Calculated properties

MgGa2Te4 (space group I-4)
functional: r2SCAN+rVV10 and r2SCAN
remark: signs depend on the cell's orientation
piezoelectric polarisation per unit strain, e14: 0.07 C/m2
piezoelectric polarisation per unit strain, e15: 0.02 C/m2
piezoelectric polarisation per unit strain, e31: 0.01 C/m2
piezoelectric polarisation per unit strain, e36: 0.11 C/m2

LiCrP2O7 (space group P2_1)
functional: r2SCAN+U and HSE06
remark: signs depend on the cell's orientation
piezoelectric polarisation per unit strain, e14: 0.09 C/m2
piezoelectric polarisation per unit strain, e16: 0.11 C/m2
piezoelectric polarisation per unit strain, e21: 0.20 C/m2
piezoelectric polarisation per unit strain, e22: 0.23 C/m2
piezoelectric polarisation per unit strain, e23: 0.33 C/m2
piezoelectric polarisation per unit strain, e25: -0.01 C/m2

CaTiSi2O7 (space group C2)
functional: r²SCAN
remark: signs depend on the cell's orientation
piezoelectric polarisation per unit strain, e34: -1.43 C/m2
piezoelectric polarisation per unit strain, e36: -0.14 C/m2

NaNpO2(CO3) (space group Pmn21)
functional: r2SCAN and HSE06
remark: signs depend on the cell's orientation
piezoelectric polarisation per unit strain, e15: -0.41 C/m2
piezoelectric polarisation per unit strain, e24: 0.18 C/m2
piezoelectric polarisation per unit strain, e31: -0.06 C/m2
piezoelectric polarisation per unit strain, e32: 0.09 C/m2
piezoelectric polarisation per unit strain, e33: -0.06 C/m2

Fe3B7O14 (space group Cc)
functional: r2SCAN+U and HSE06
remark: signs depend on the cell's orientation
piezoelectric polarisation per unit strain, e31: -0.14 C/m2
piezoelectric polarisation per unit strain, e32: -0.19 C/m2
piezoelectric polarisation per unit strain, e33: -0.34 C/m2
piezoelectric polarisation per unit strain, e35: 0.01 C/m2

hilgenstockite (Ca4O(PO4)2)
functional: r²SCAN
remark: signs depend on the cell's orientation
piezoelectric polarisation per unit strain, e34: -0.06 C/m2
piezoelectric polarisation per unit strain, e36: 0.05 C/m2

La2GeMoO8 (space group I-4)
functional: r²SCAN
remark: signs depend on the cell's orientation
piezoelectric polarisation per unit strain, e14: -0.91 C/m2
piezoelectric polarisation per unit strain, e15: -0.22 C/m2
piezoelectric polarisation per unit strain, e31: 0.02 C/m2
piezoelectric polarisation per unit strain, e36: -0.99 C/m2

Bi6CoO8(SO4)2 (space group C2)
functional: r2SCAN+U and HSE06
remark: signs depend on the cell's orientation
piezoelectric polarisation per unit strain, e34: 0.49 C/m2
piezoelectric polarisation per unit strain, e36: 0.12 C/m2

AsTeSe2 (space group P1)
functional: r2SCAN+rVV10 and r2SCAN
remark: signs depend on the cell's orientation
piezoelectric polarisation per unit strain, e31: -0.01 C/m2
piezoelectric polarisation per unit strain, e32: -0.09 C/m2
piezoelectric polarisation per unit strain, e33: -0.04 C/m2
piezoelectric polarisation per unit strain, e34: -0.07 C/m2
piezoelectric polarisation per unit strain, e35: -0.08 C/m2
piezoelectric polarisation per unit strain, e36: -0.04 C/m2

MgIn2GeO6 (space group R3)
functional: r²SCAN
remark: signs depend on the cell's orientation
piezoelectric polarisation per unit strain, e11: -0.22 C/m2
piezoelectric polarisation per unit strain, e14: 0.08 C/m2
piezoelectric polarisation per unit strain, e15: -0.27 C/m2
piezoelectric polarisation per unit strain, e22: 0.02 C/m2
piezoelectric polarisation per unit strain, e31: -0.64 C/m2
piezoelectric polarisation per unit strain, e33: -1.72 C/m2

SrAl2O4 (space group P6_3)
functional: r²SCAN
remark: signs depend on the cell's orientation
piezoelectric polarisation per unit strain, e14: 0.10 C/m2
piezoelectric polarisation per unit strain, e15: -0.01 C/m2
piezoelectric polarisation per unit strain, e31: -0.01 C/m2
piezoelectric polarisation per unit strain, e33: 0.02 C/m2

KZn(CO3)F (space group P-6c2)
functional: r²SCAN
remark: signs depend on the cell's orientation
piezoelectric polarisation per unit strain, e22: -0.10 C/m2

Mg2InTaN4 (space group I-42m)
functional: r²SCAN
remark: signs depend on the cell's orientation
piezoelectric polarisation per unit strain, e14: -0.34 C/m2
piezoelectric polarisation per unit strain, e36: -0.42 C/m2

CaLaGa3S7 (space group P2_1)
functional: r²SCAN
remark: signs depend on the cell's orientation
piezoelectric polarisation per unit strain, e34: -0.15 C/m2
piezoelectric polarisation per unit strain, e36: 0.53 C/m2

langasite-type Ba3Ga3TaSi2O14
functional: r²SCAN
remark: signs depend on the cell's orientation
piezoelectric polarisation per unit strain, e11: -0.47 C/m2
piezoelectric polarisation per unit strain, e14: -0.02 C/m2

MnTi2GeO6 (space group R3)
functional: r2SCAN+U and HSE06
remark: signs depend on the cell's orientation
piezoelectric polarisation per unit strain, e11: -1.52 C/m2
piezoelectric polarisation per unit strain, e14: -0.21 C/m2
piezoelectric polarisation per unit strain, e15: -1.03 C/m2
piezoelectric polarisation per unit strain, e22: 0.18 C/m2
piezoelectric polarisation per unit strain, e31: -0.85 C/m2
piezoelectric polarisation per unit strain, e33: 0.43 C/m2